First-principles data

Task: estimate the rVV10 result for C20H8O2 [P21/c].
Answer: volume of the conventional unit cell 568.8 Å³, number of atoms in the cell 60 and volume per atom 9.481 Å³

Task: estimate the r²SCAN+rVV10 result for Sr2CoSbO6 [P-1].
Answer: volume of the conventional unit cell (10 atoms) 122.6 Å³

Q: What does r2SCAN give for rock-salt silicon carbide [Fm-3m]?
A: The volume of the conventional unit cell is 65.36 Å³ and the number of formula units Z is 4.

Task: estimate the PET-OMat-S (machine-learned potential) result for AuAg2CuIn12 [Pmm2].
Answer: volume of the conventional unit cell 408.1 Å³ and number of atoms in the cell 16

Q: What does r²SCAN+D3(BJ) give for triclinic Hg2AsI2 [P-1]?
A: The volume of the conventional unit cell (10 atoms) is 338.3 Å³.

Q: What does r²SCAN+rVV10 give for tetragonal ordered K2W0.5Mo0.5TcO6 [I41/amd]?
A: The volume of the conventional unit cell (80 atoms) is 954.4 Å³.

Task: estimate the PBEsol result for orthorhombic Fe2NiB (iron nickel boride) [Pnma].
Answer: volume of the conventional unit cell (16 atoms) 149.1 Å³

Task: estimate the PET-OMat-S (machine-learned potential) result for tetragonal Ca-Sc-Tl compound CaScTl6 [P4/mmm].
Answer: volume of the conventional unit cell (8 atoms) 219.7 Å³ and volume per atom 27.47 Å³

Q: What does PBEsol give for IrAgCuIn [Pmmm]?
A: The volume of the conventional unit cell (4 atoms) is 61.44 Å³.

Q: What does HSE06+D3 give for monoclinic BiSe2 (bismuth diselenide) [C2/m]?
A: The volume of the conventional unit cell is 334.1 Å³, the number of formula units Z is 4 and the volume per atom is 27.84 Å³.

Task: estimate the optB88-vdW result for monoclinic ordered PdSi0.25Ge0.75 [Pm].
Answer: volume of the conventional unit cell 133.7 Å³ and number of atoms in the cell 8

Q: What does revTPSS give for zircon-type yttrium arsenate?
A: The volume of the conventional unit cell (Z = 4) is 318.7 Å³.